Simulation summary

1. Re2 Si16 Ta9 (C2), middle dopant pair: HSE06 hybrid DFT (remark: doubtful: it includes the strain energy of another functional's geometry) pair interaction energy E_int (negative values indicate attraction) -1.121 eV
2. Ca1 Cd1 Mg4 Pd1 (Cmcm): r2SCAN meta-GGA density 3.81 g/cc, atomisation energy per atom 2.33 eV/atom, DOS at E_F 0.42 per eV per atom
3. Na6 P4 W1 (P63mc): r²SCAN + SOC (remark: The undoped crystal's own electrons and holes change the coefficient by 10 μV/K or more up to 10¹⁸ per cm³ at 900 K, and the second set's often at heavier doping and lower temperature too. Those values hang on the gap, and on giving electrons and holes the same relaxation time. r2SCAN usually makes a gap too narrow. HSE06 gives these bands a gap of 1.80 eV) intrinsic Seebeck coefficient at 900 K -79 μV/K
4. Ba3Pt2As4 (C2/m): r²SCAN+rVV10 modulus of rigidity 32.0 GPa, Young's modulus E 82.8 GPa, Poisson ratio 0.29, density 7.79 g/cc, bulk modulus 65.0 GPa, universal anisotropic index 0.45
5. LaMg6Si2 (P4/mmm): r2SCAN meta-GGA average interband contribution to Im(ε) in the 800–2500 nm range 50
6. As4 F2 Ge2 S9 (C2/m): HSE06+D3 computed band gap 1.84 eV
7. Fe3 Ga1 Si2 (P6/mmm): r2SCAN meta-GGA average vacancy-set energy 2.20 eV
8. Ge5 Mn2 Zr4 (Ibam): r2SCAN meta-GGA net magnetic moment μ 0.00 μB per atom
9. Cu1 Rh2 Ta1 (Fm-3m): r2SCAN meta-GGA modulus of rigidity 60.9 GPa, Young's modulus E 169 GPa, Poisson ratio 0.39, density 13.2 g/cc, bulk modulus 249 GPa, universal anisotropic index 6.5
10. FeI2 (C2/m), at 300 K: r²SCAN+U+rVV10 ω at 50% κ_ph accumulation 40 cm^-1, ω at 90% κ_ph accumulation 80 cm^-1
11. barium zirconium oxide (BaZrO3) (I4/mcm), barium monovacancy: HSE06 hybrid DFT (2+/+) charge transition level above the VBM 0.45 eV, (2+/+) charge transition level below the CBM 4.24 eV
12. chromium diboride (CrB2) (P63/mmc): r2SCAN meta-GGA (remark: the magnetic order is undecided) net magnetic moment μ 0.00 μB per atom
13. Ag1 Ge1 Nb1 O5 (C2/c), electrons in the conduction band: r²SCAN + SOC peak thermoelectric power factor per relaxation time at 300 K 9.6 ×10¹⁰ W/(m K² s), peak thermoelectric power factor per relaxation time at 600 K 26 ×10¹⁰ W/(m K² s), peak thermoelectric power factor per relaxation time at 900 K 40 ×10¹⁰ W/(m K² s)
14. shandite-type Rh3In2S2: MS-B86bl density of states within about 0.2 eV of the Fermi energy 0.462 states/eV per atom
15. Bi2 S4 Zn1 (P-3m1): MGGAC harmonic mean of the directional hole effective masses 5.927 mₑ
16. Ga1 Mg2 Ti1 (P4/mmm): r2SCAN meta-GGA slope of ln(magnetic moment) vs. ln(volume) 1.02, bulk modulus 70.4 GPa
17. Ni1 S4 Sb2 (R-3m): r²SCAN+rVV10 net magnetic moment μ 0.00 μB per atom
18. magnesium carbodiimide (MgCN2) (R-3m), +2% uniaxial deformation along [0001]: DFT (PBEsol) frequency of the lowest Γ-point optical mode (negative values denote imaginary frequencies) 248.5 cm^-1, κ_ph(300 K) perpendicular to the c axis 21.70 W/m·K
19. Ga2Si2O7 (P21/c), (100) surface: r2SCAN meta-GGA surface ionisation energy 8.45 eV
20. Cu1 K1 Na4 O2 Se1 (P4/mmm): r2SCAN meta-GGA conduction-band density-of-states effective mass 0.77 mₑ, conduction-band effective DOS at 300 K 1.7e+19 cm⁻³, splitting between the lowest and second-lowest conduction bands 2.03 eV, hole mass 7.4 mₑ, valence-band density-of-states effective mass 9.3 mₑ, effective valence band density of states (300 K) 7.1e+20 cm⁻³
21. Ga2 O6 Sr3 (I4/mmm), interstitial hydrogen, Δμ at the growth limit of lowest defect ΔH_f: r²SCAN with HSE06 band edges midgap formation energy 0.57 eV
22. Li2HfCl6 (R-3): mBEEF harmonic mean of the directional hole effective masses 1.914 mₑ
23. Fe5 Mo4 O30 Sr10 W1 (P-1): r²SCAN+U net magnetic moment μ 0.00 μB per atom
24. monoclinic hafnium(IV) oxide (P21/c), vacancy-hydrogen pair (V_O–H_i): HSE06 hybrid DFT metastable (3+/2+) charge transition level above the VBM 3.53 eV, metastable (3+/2+) charge transition level below the CBM 2.15 eV
25. Al5 Pt3 Zr2 (Cmc21): r2SCAN meta-GGA density of states at the Fermi level with spin-orbit coupling 0.39 per eV per atom, SOC-corrected cohesive energy 5.50 eV/atom
26. Mn1 Nb1 Ni2 (P4/mmm): r2SCAN meta-GGA unscreened plasma frequency 4.13 eV, root-mean-square Fermi velocity 4.46 ×10⁵ m/s, ρ_0λ product 14.5 ×10⁻¹⁶ Ω m², ħω_p,min 3.87 eV, ω_p,max 4.60 eV, ρ × λ (best axis) 12.0 ×10⁻¹⁶ Ω m²
27. B2 Ba1 S4 (R-3c), (0001)-oriented surface, outermost layer Ba, subsurface 3 S, from the bulk band edges: r²SCAN+rVV10 surface ionisation energy 7.16 eV
28. Ba1 In6 Rh1 (P4/mmm): r2SCAN meta-GGA modulus of rigidity 27.0 GPa, Young's modulus E 70.2 GPa, Poisson ratio 0.30, density 7.37 g/cc, bulk modulus 57.6 GPa, universal anisotropic index 0.05
29. Ag2SnCl6 (R-3): r²SCAN+rVV10 (remark: without LO-TO splitting) top zone-centre optical mode 297 cm^-1
30. B2 O6 Sc1 Y1 (R-3): r2SCAN meta-GGA (remark: without LO-TO splitting) top zone-centre optical mode 1241 cm^-1
31. Cr1 O41 V16 (Pmm2): r²SCAN+U+rVV10 magnetic moment at the Cr site 1.03 μB
32. Cs2PtP2 (Cmcm): HSE06 hybrid DFT computed direct gap E_g^dir 1.71 eV, computed E_gap with SO coupling 1.46 eV, computed lowest direct bandgap including spin-orbit interaction 1.67 eV